Calculated properties

Task: estimate the r2SCAN+rVV10 result for non-crystalline B39H33C28 (ρ = 1.824 g/cm³) (remark: a learned potential made the glass).
Answer: Young's modulus 150.533 GPa, mean coordination number 4.497, average bond distance 1.674 Å, formation energy 0.143 eV atom⁻¹ and pressure P 2.065 GPa

Q: What does r2SCAN+rVV10 give for non-crystalline B69C31 (ρ = 2.101 g/cm³) (remark: a learned potential made the glass)?
A: The Young's modulus is 258.952 GPa, the mean coordination number is 4.553, the average bond distance is 1.702 Å, the formation energy is 0.335 eV atom⁻¹ and the pressure P is -6.892 GPa.

Q: What does r2SCAN+rVV10 give for non-crystalline Si51C21N15H13 (ρ = 2.253 g/cm³) (remark: a learned potential made the glass)?
A: The Young's modulus is 140.037 GPa, the average bond distance is 1.950 Å, the formation energy is -0.106 eV atom⁻¹ and the pressure P is -3.580 GPa.

Task: estimate the r2SCAN+rVV10 result for non-crystalline Si54H46 (ρ = 1.643 g/cm³) (remark: a learned potential made the glass).
Answer: Young's modulus 36.791 GPa, mean coordination number 3.987, average bond distance 2.347 Å, formation energy 0.149 eV atom⁻¹ and pressure P 0.051 GPa